Calculated properties

Task: estimate the r²SCAN result for Ti5CaO11 (Pnma, No. 62).
Answer: largest ωLO among the polar modes 922 cm⁻¹